When PtSi₂Y (No. 71) is calculated with r²SCAN, the unit cell volume is 575.4 Å³ and the number of formula units Z is 8.